DFT results

compound & symmetry & method & remark & result \\
\hline
Ag2V3PoS6 & P-62m & r²SCAN & - & net moment per formula unit 0.00 μB \\
WTi3O8 & Cmmm & PBE & another spin order may be lower & net magnetic moment 0.58 μB per formula unit \\
AlCCr$_2$ MAX phase & - & vdW-DF-cx & in its own antiferromagnetic order & magnetic moment per formula unit 0.00 μB \\
CuTbZn & Pnma, #62 & PBE & 4f moments left out & total magnetic moment per formula unit 0.00 μB \\
Cu$_4$Si$_2$Y & P4$_2$/mnm, #136 & r²SCAN & - & magnetic moment 0.00 μB/formula unit \\
CoScSi$_2$Zr & C2/m, #12 & r²SCAN & the magnetic order is undecided & magnetic moment 0.51 μB/formula unit \\
O$_5$V$_3$ & P2/c, #13 & HSE06 & - & net magnetic moment 3.00 μB per formula unit \\
Mn$_5$O$_{12}$V$_4$ & C2/c, #15 & r2SCAN+U & the magnetic order is undecided & net moment 0.00 μB/formula unit \\
S$_5$SbSc$_6$ & C2/m, #12 & r²SCAN & - & net magnetic moment 0.00 μB/formula unit \\
La$_{16}$Mo$_7$O$_{48}$Se & Cm, #8 & HSE06 & - & total magnetization 0.00 μB per formula unit \\
Ga$_2$In$_6$O$_8$Pt & Fm$\bar{3}$m, #225 & r²SCAN & - & net magnetic moment 0.00 μB/formula unit \\
HfSn$_3$ & P4$_2$/mnm, #136 & PBEsol & - & net moment 0.00 μB/formula unit \\
SbSi$_2$Ti$_8$ & C2/m, #12 & r²SCAN & - & total spin moment 0.00 μB per formula unit \\
beta-OPb & - & r²SCAN & - & net magnetic moment 0.00 μB per formula unit \\
B$_6$Cd$_4$O$_{13}$ & I$\bar{4}$3m, #217 & r²SCAN & - & total magnetic moment 0.00 μB/formula unit \\
Suzuki-type CdCl$_8$Na$_6$ & - & r²SCAN & - & total spin moment 0.00 μB/formula unit \\
CdBi2 & Pnnm & r²SCAN & - & net magnetic moment 0.00 μB/formula unit \\
Cl$_6$KLiMn & P312, #149 & SCAN+rVV10 & another spin order may be lower & magnetic moment per formula unit 3.00 μB \\
MgN$_4$Re$_2$ & P$\bar{3}$m1, #164 & r²SCAN & - & magnetic moment per formula unit 0.00 μB \\
Os$_2$PtRe$_2$ & Cmcm, #63 & r²SCAN & - & net magnetic moment 0.00 μB per formula unit \\
rhombohedral BaCeO$_3$ & R$\bar{3}$c, #167 & PBE & - & magnetic moment 0.00 μB/formula unit \\
CoFeGa & P3m1, #156 & LDA & another spin order may be lower & total magnetization 2.33 μB per formula unit \\
MoN2F4 & P-1 & r2SCAN+U+rVV10 & - & total spin moment 0.00 μB/formula unit \\
LuGaTeO6 & P312 & r2SCANh & - & total spin moment per formula unit 0.00 μB \\